Computed values

Crystal & Space group & System & Method & Remark & Result & experiment \\
\hline
Ca2ZnNi2 & Immm & - & DFT (PBEsol) & without LO-TO splitting & top zone-centre optical mode 222 cm-1 & - \\
ScTaFe2 & P4/mmm & - & r2SCAN meta-GGA & - & N_3d(EF) of Sc in states/(eV·Sc atom) 0.19; N_5d(EF) of Ta in states/(eV·Ta atom) 0.14; N_3d(EF) of Fe in states/(eV·Fe atom) 0.29 & - \\
CaCu2Se2 & P-3m1 & - & vdW-DF-C09 & - & atomic volume 19.5 Å^3/atom & - \\
La5Cr5O14 & C2 & - & r²SCAN+U & - & magnetic moment 0.00 Bohr magnetons per atom & - \\
Cu(H3PO4)2(H2PO4)2 & P-1 & - & r²SCAN+rVV10 shifted to the HSE06 gap & - & index of refraction at 589 nm for light polarized 13° from the c-axis 1.53; index of refraction at 44° to the b-axis for a wavelength of 589 nm 1.56; n (λ = 589 nm, E at 40° to a) 1.59 & - \\
CdBe2Se3 & Fdd2 & Cd on Se's site, site 16b at 0.03 0.42 0.62 & r²SCAN with HSE06 band edges & - & transition level ε(+2/+1) measured from the VBM 1.65 eV; transition level ε(+2/+1) measured down from the CBM 1.69 eV; transition level ε(+1/0) measured from the VBM 1.94 eV; transition level ε(+1/0) measured down from the CBM 1.40 eV; transition level ε(0/-1) measured from the VBM 2.64 eV; transition level ε(0/-1) measured down from the CBM 0.71 eV & - \\
YPd4GaAl2 & R-3m & - & r2SCAN meta-GGA & - & G-modulus 50.1 GPa; elastic modulus (E) 132 GPa; Poisson's ratio 0.32; ρ_calc 7.89 g cm⁻³; bulk modulus under hydrostatic loading 117 GPa; AU 0.32 & - \\
Rb3La2CeS6 & C2/m & - & r²SCAN+rVV10 shifted to the HSE06 gap & - & refractive index at 589 nm normal to the ab plane 1.96; na(589 nm) 2.06; refractive index along the b axis at 589 nm 2.06 & - \\
Hf8AlPb3 & P422 & - & r2SCAN meta-GGA & doubtful & Hf2Pb–Hf2Al mixing energy (I4/mcm endmembers as reference) -32.18 meV atom⁻¹ & - \\
Zn2Ga9Al & P4/mmm & - & r2SCAN meta-GGA & - & density of states at the Fermi energy 0.38 per eV per atom & - \\
BaRhIn & P21/c & - & r2SCAN meta-GGA & metallic, and in good metals electrons carry most of the heat & bulk modulus divided by modulus of rigidity 2.59; speed of longitudinal sound waves 2.70 km/s; vt 1.37 km/s; average sound velocity 1.53 km/s; Debye temp. 148 K; minimum phonon thermal conductivity 0.32 W m-1 K-1 & - \\
RbNa2PO4 & I-42m & - & r2SCAN meta-GGA & - & density of states effective mass for electrons 0.48 m_e; effective density of states for electrons at T = 300 K 8.4e+18 per cm³; CB1–CB2 separation 2.68 eV; mh 6.9 m_e; mh* (DOS) 14 m_e; 300 K effective density of valence-band states NV 1.3e+21 per cm³ & - \\
B2 burnt lime & - & - & r2SCAN meta-GGA & elastically unstable & C11 392 GPa; C12 -12.8 GPa; C44 -5.3 GPa & - \\
MnTh2N3 & Immm & - & r2SCAN meta-GGA & - & ρ_calc 10.76 g cm⁻³; energy relative to competing phases -15 meV atom⁻¹; E_coh per atom 6.48 eV per atom; total DOS at the Fermi energy 0.25 per eV per atom & density 10.796 g/cm³ (U2CrN3 type, X-ray density, X-ray diffraction) \\
(1 1 0) PuRh2 surface & Fd-3m & outermost layer half a layer of PuRh, subsurface Rh, PuRh, Rh, PuRh, Rh, PuRh and Rh & r2SCAN meta-GGA & - & isotropic part of the surface stress tensor (positive for tension) 3.1 N/m & - \\
Mg2FeRh5B2 & P4/mbm & - & r2SCAN meta-GGA & - & magnetic moment 0.00 Bohr magnetons per atom & - \\
(1 1 0) Rb2KCoH6 surface & Fm-3m & thickness t = 8.8 Å & DFT (PBEsol) & - & computed band gap 0.98 eV & - \\
Rb2TlPuCl6 & P21/c & - & r²SCAN+U & - & magnetization 0.17 T & - \\
V4WRh5 & Pmmm & - & r2SCAN meta-GGA & - & K0 243 GPa & - \\
Ca3ZrTa3N8 & R-3m & neutral Ta vacancy, 30-atom cell, from the pure elements & r²SCAN+SOC & doubtful: it includes the strain energy of another functional's geometry & E_f 9.97 eV & - \\
LiMg4Os2H13 & P63/mmc & point defect V_{Mg}, position 4e, fractional coordinates 0, 0, 0.15, with the crystal's decomposition phases as atomic reservoirs & r²SCAN with HSE06 band edges & further charges may be stable & defect formation energy with EF halfway between the VBM and CBM 2.56 eV & - \\
TiVWMn & F-43m & - & r2SCAN meta-GGA & - & total DOS at the Fermi energy calculated with SOC 0.68 per eV per atom; E_coh (SOC) 5.03 eV per atom & - \\
MnFe3Ga & P21/m & - & r2SCAN meta-GGA & - & K0 132 GPa & - \\
lithium aluminum disulfide & P-4m2 & - & DD-RSH-CAM & - & computed band gap 5.30 eV & - \\